First-principles data

At the PBE+D3(BJ) level, SnHfS2Se2 [Pm] shows a cell volume V of 142.7 Å³ and a number of atoms in the cell of 6.
At the MACE-MPA-0 (machine-learned potential) level, Zr2CoNiPb2 [P-4m2] shows a cell volume V of 121.8 Å³, a number of atoms in the cell of 6 and a volume per atom of 20.30 Å³.
At the HSE06 level, Cs2RbBe2TaO6 [P-3m1] shows a cell volume V (12 atoms) of 190.3 Å³.
At the LDA level, AuIr2Y3 [P4/mmm] shows a cell volume V of 119.5 Å³ and a number of atoms in the cell of 6.